DFT results

Formula & Symmetry & System & Method & Remark & Result \\
\hline
Ca2FeB10 & Pbam & - & r²SCAN & - & Fe 3d electron count per atom (filled states) 6.5; mean energy of the filled iron 3d states measured from the Fermi level -3.15 eV; B 2p electron count per atom (filled states) 2.6; mean energy of the filled boron 2p states measured from the Fermi level -4.46 eV \\
amorphous Ta-Ti-Al-O (cation ratio Ta:Ti:Al = 61:26:13) & - & - & r²SCAN with HSE06's shift & a learned potential made the glass & theoretical Tauc-plot optical bandgap 4.428 eV; real part of the refractive index at 633 nm 2.101 \\
IrSbP & P2_1/c & free holes & HSE06 + SOC & - & maximum PF/τ at room temperature 16 ×10¹⁰ W/(m K² s); maximum PF/τ at 600 K 43 ×10¹⁰ W/(m K² s); maximum PF/τ at 900 K 68 ×10¹⁰ W/(m K² s) \\
Cr2Sn2S5 & Pc & - & r²SCAN+rVV10 & the magnetic order is undecided & net magnetization 0.7 μ_B/atom \\
ZrWMn & Imma & - & r²SCAN & - & Zr 4d contribution to N(E_F) in states per eV per Zr atom 0.47; W 5d contribution to N(E_F) in states per eV per W atom 0.39; Mn 3d contribution to N(E_F) in states per eV per Mn atom 0.47 \\
CsMgAuS2 & Cmme & - & r²SCAN+rVV10 & - & magnitude of e²qQ/h at the Mg site 6.58 MHz; highest zero-field quadrupole resonance frequency of the Mg nuclei 1.96 MHz; main component V_zz of the EFG tensor at S 8.46 ×10²¹ V/m²; η_Q(S) 0.13; magnitude of e²qQ/h at the S site 14.2 MHz; highest zero-field quadrupole resonance frequency of the S nuclei 7.12 MHz \\
YIr3B2 & P6/mmm & - & r²SCAN & - & main component V_zz of the EFG tensor at Y 7.47 ×10²¹ V/m²; η_Q(Y) 0.00; η_Q(B) 0.00 \\
ordered TiS1.25Te0.75 & P3m1 & - & HSE & - & theoretical E_g 0.0 eV \\
C11H14BrKN4O2Pt & C2/m & - & r²SCAN+rVV10 & elastically unstable & second-order elastic constant C46 2.1 GPa \\
CaInSeS & R3m & - & SevenNet-0 (machine-learned potential) & - & elastic constant C44 19.36 GPa; Voigt-Reuss-Hill Poisson ratio ν_VRH 0.316; longitudinal wave velocity of the polycrystalline aggregate 3.959 km s⁻¹; polycrystalline transverse sound velocity 2.053 km s⁻¹; Debye temperature from elastic constants 232.5 K \\
BeZnS2 & Pmc2_1 & - & GGA-PBEsol & - & ΔE_f -0.9 eV per atom \\
Au6Ga2Al & C2/m & - & r²SCAN & - & main component V_zz of the EFG tensor at Ga 6.14 ×10²¹ V/m²; η_Q(Ga) 0.37; magnitude of e²qQ/h at the Ga site 25.4 MHz; highest zero-field quadrupole resonance frequency of the Ga nuclei 13.0 MHz; main component V_zz of the EFG tensor at Al 1.13 ×10²¹ V/m²; η_Q(Al) 0.62 \\
ordered Ge0.125Si0.875C & P-4m2 & on the lattice of SnSi7C8 & r²SCAN & - & theoretical E_g 1.7 eV \\
CoAsS & Pmn2_1 & +2.4% shear strain between [010] and [001] & OFR2 & - & DOS within ~0.2 eV of E_F 0.056 states/eV per atom; strain-induced change in total energy 3.452 meV per atom; τ 3.178 GPa \\
D019 Mn3Ge & - & - & r²SCAN & - & shear elastic modulus 61 GPa \\
Ca4Sb3 & I-43d & - & r²SCAN+rVV10 & - & ratio of absorption cross-section to particle volume for a small sphere suspended in water at wavelengths of 400 to 700 nm 7.8 μm²/μm³; ratio of absorption cross-section to particle volume for a small sphere suspended in water at wavelengths of 700 to 1350 nm 12 μm²/μm³ \\